Calculated properties

Within PET-OMat-S+D3(BJ) (machine-learned potential), ordered Hf$_{0.5}$Zr$_{0.5}$O$_2$ (P$\bar{3}$m1, No. 164) is found to have a volume of the conventional unit cell (12 atoms) of 165.5 Å³ and a volume per atom of 13.79 Å³.

Within DFT-r2SCAN, hexagonal Hf$_5$Tl (P$\bar{6}$2m, No. 189) is found to have a unit cell volume of 133.1 Å³, a number of atoms in the cell of 6 and a volume per atom of 22.18 Å³.

Within r²SCAN+U, monoclinic Ag$_3$NiCoMnO$_6$ (C2, No. 5) is found to have a unit cell volume (24 atoms) of 275.0 Å³.

Within DFT-PBE, Dy3Fe2Al6 (Pmmn) is found to have a unit cell volume (22 atoms) of 414.9 Å³.

SrCaMgP2 (Cmc21) was studied in DFT-r2SCAN, where its unit-cell volume (Z = 4) equals 498.4 Å³.

InBNAs (R3m) was studied in DFT-PBEsol, where its unit cell volume (hexagonal axes) equals 177.2 Å³, its number of formula units Z equals 3 and its volume per atom equals 14.77 Å³.

trigonal Pd$_2$PtIn$_3$ (P$\bar{3}$m1, No. 164) was studied in MS-B86bl, where its unit cell volume equals 104.8 Å³, its number of atoms in the cell equals 6 and its volume per atom equals 17.47 Å³.

hexagonal LaPt$_2$B (P6$_2$22, No. 180) was studied in PET-OMAD-S (machine-learned potential), where its unit cell volume equals 207.2 Å³ and its number of atoms in the cell equals 12.

orthorhombic Sr$_2$Mg$_3$S$_5$ (Cmc2$_1$, No. 36) was studied in DFT-r2SCAN, where its cell volume (Z = 16) equals 3907 Å³.

Within r²SCAN+rVV10, tetragonal LiCeSb$_2$ (P4/nmm, No. 129) is found to have a cell volume (8 atoms) of 203.0 Å³.

CsNbB2O6 (Pmn21) was studied in r²SCAN+rVV10, where its volume of the conventional unit cell (Z = 2) equals 289.8 Å³.

Within DFT-PBEsol, La2Au4ZnCd3 (C222) is found to have a cell volume of 441.6 Å³ and a number of formula units Z of 2.

Within DFT-PBE, rhombohedral HfNbC$_2$ (R$\bar{3}$m, No. 166) is found to have a cell volume V (hexagonal axes, 12 atoms) of 142.5 Å³ and a volume per atom of 11.87 Å³.

orthorhombic LiGaSb$_4$ (F222, No. 22) was studied in r²SCAN+rVV10, where its unit cell volume (Z = 4) equals 687.1 Å³.

ZrTi6Sn2Si2 (R3m) was studied in DFT-PBEsol, where its unit cell volume (hexagonal axes, Z = 3) equals 566.0 Å³.

Within DFT-r2SCAN, hexagonal Yb$_2$AsI (P6$_3$/mmc, No. 194) is found to have a unit cell volume of 232.6 Å³ and a number of formula units Z of 2.

hexagonal MgZr$_3$C$_2$ (P6$_3$/mmc, No. 194) was studied in DFT-r2SCAN, where its volume of the conventional unit cell equals 206.3 Å³ and its number of atoms in the cell equals 12.

Ta6InBi (Pm-3) was studied in PET-MAD-S 1.6 (machine-learned potential), where its unit cell volume equals 150.5 Å³ and its number of formula units Z equals 1.

Within OFR2, orthorhombic AgBTeSe (I2$_1$2$_1$2$_1$, No. 24) is found to have a conventional cell volume of 338.9 Å³ and a number of atoms in the cell of 16.

Within r²SCAN+rVV10, smithite (AgAsS$_2$) is found to have a unit-cell volume (96 atoms) of 1988 Å³.

orthorhombic Lu$_2$CuN$_3$ (Immm, No. 71) was studied in SevenNet-0 (machine-learned potential), where its cell volume equals 142.7 Å³, its number of formula units Z equals 2 and its volume per atom equals 11.89 Å³.

monoclinic Sr$_2$Ca$_8$Mg (C2/m, No. 12) was studied in DFT-r2SCAN, where its conventional cell volume (Z = 2) equals 950.0 Å³.

BaSe2 (C2/c) was studied in vdW-DF3-opt2, where its unit cell volume (Z = 4) equals 392.4 Å³.

Within PET-OMAD-S (machine-learned potential), ScTaNb2Mn2 (Imm2) is found to have a cell volume V (12 atoms) of 190.6 Å³.

PbCdS2 (R3m) was studied in DFT-PBE, where its conventional cell volume (hexagonal axes, 24 atoms) equals 734.1 Å³ and its volume per atom equals 30.59 Å³.

orthorhombic Ba$_2$Sb$_2$O$_7$ (Cmcm, No. 63) was studied in MACE-MPA-0 (machine-learned potential), where its unit cell volume equals 702.9 Å³ and its number of atoms in the cell equals 44.

Within DFT-PBEsol, orthorhombic Mg$_2$VO$_3$ (Immm, No. 71) is found to have a volume of the conventional unit cell of 112.1 Å³ and a number of formula units Z of 2.

BaPb (Cmcm) was studied in DFT-PBE, where its conventional cell volume equals 339.3 Å³ and its number of formula units Z equals 4.

tetragonal Rb$_4$OSe (P4/mmm, No. 123) was studied in r²SCAN+D4, where its unit cell volume equals 202.0 Å³ and its number of atoms in the cell equals 6.

Within DFT-r2SCAN, orthorhombic Cs$_2$ZnSiO$_4$ (Cmc2$_1$, No. 36) is found to have a conventional cell volume of 591.7 Å³ and a number of formula units Z of 4.

Within vdW-DF-cx, TaRuIrAl (Pmmm) is found to have a unit-cell volume of 59.23 Å³ and a number of atoms in the cell of 4.

trigonal ordered Sn$_{0.25}$Si$_{0.75}$ (P3m1, No. 156) was studied in DFT-PBEsol, where its cell volume V (8 atoms) equals 186.1 Å³.